Simulation summary

InAsS4 (I-4); r²SCAN+rVV10; net magnetic moment: 0.00 μB per formula unit
La2FeAlO6 (P4/mmm); LDA (remark: another spin order may be lower); net magnetic moment: 4.25 μB per formula unit
silver molybdenum selenide (AgMo3Se3) (Imma); r²SCAN+rVV10; net magnetic moment: 0.00 μB per formula unit
bracewellite (HCrO2); LDA (remark: other calculations of this phase find no net moment); net magnetic moment: 3.0 μB per formula unit
barium iron hafnium oxide (Ba3Fe2HfO9) (P-3m1); r²SCAN+U; net magnetic moment: 8.00 μB per formula unit
lithium barium yttrium telluride (LiBaYTe3) (Cmcm); r²SCAN; net magnetic moment: 0.00 μB per formula unit
CoPt4Be3 (I4/mmm); r²SCAN; net magnetic moment: 0.00 μB per formula unit
Li6Mg5Ni14Cu4Bi16 (R-3m); r²SCAN+rVV10; net magnetic moment: 0.00 μB per formula unit
Sr3BaS2F4 (Pm); HSE06; net magnetic moment: 0.00 μB per formula unit
niobium osmium boride (NbOs2B6) (Cmcm); r²SCAN; net magnetic moment: 0.00 μB per formula unit
Ir2GeTe (Pmc2_1); r²SCAN+rVV10; net magnetic moment: 0.00 μB per formula unit
IrCoRh2Mn2Si2 (P-4m2); optPBE-vdW (remark: another spin order may be lower); net magnetic moment: 9.89 μB per formula unit
Ti2MoVN4 (P3m1); PBEsol (remark: another spin order may be lower); net magnetic moment: 0.80 μB per formula unit
Mn3Sr2As2O2 (I-4m2); SOGGA (remark: another spin order may be lower); net magnetic moment: 4.18 μB per formula unit
lanthanum chromium oxide (LaCr3O6) (R3); PBE; net magnetic moment: 0.00 μB per formula unit
potassium zinc tin phosphide (K2Zn3SnP4) (Cm); r²SCAN+rVV10; net magnetic moment: 0.00 μB per formula unit
Mn6Ga29 intermetallic (P-1); r²SCAN; net magnetic moment: 0.00 μB per formula unit
tantalum oxide (TaO3) (Pm-3m); r²SCAN; net magnetic moment: 1.0 μB per formula unit
mercury manganese sulfide (HgMnS2) (P3m1); PBE (remark: another spin order may be lower); net magnetic moment: 4.99 μB per formula unit
Fe5Co2Ni intermetallic (P4_2/mmc); r²SCAN (remark: another spin order may be lower); net magnetic moment: 18.54 μB per formula unit
copper gold aluminum oxide (CuAuAl2O4) (R-3m); HSE06; net magnetic moment: 0.00 μB per formula unit
BaCN2 (P6_3/mmc); PBEsol; net magnetic moment: 0.00 μB per formula unit
bismuth protactinium oxide (BiPaO4) (I4_1/amd); PBEsol; net magnetic moment: 0.00 μB per formula unit
sodium terbium chloride (Na3TbCl6) (Pca2_1); r²SCAN (remark: 4f moments left out); net magnetic moment: 0.00 μB per formula unit
hafnium vanadium oxide (HfVO4) (R-3m); PBEsol (remark: another spin order may be lower); net magnetic moment: 1.00 μB per formula unit
CoIr7 intermetallic (Fm-3m); mBEEF; net magnetic moment: 3.22 μB per formula unit
NiRh2Pt6 intermetallic (C2/m); r²SCAN; net magnetic moment: 4.63 μB per formula unit
ScTiIn2 intermetallic (P4/mmm); r²SCAN; net magnetic moment: 0.49 μB per formula unit
Mg2Au3Ga intermetallic (P-3m1); r²SCAN; net magnetic moment: 0.00 μB per formula unit
ZnYAsO (P4/nmm); r²SCAN; net magnetic moment: 0.00 μB per formula unit
hafnium chromium telluride (Hf6CrTe2) (P-62m); r²SCAN; net magnetic moment: 0.00 μB per formula unit
lithium thallium oxide (LiTlO2) (I4_1/amd); PBE; net magnetic moment: 0.00 μB per formula unit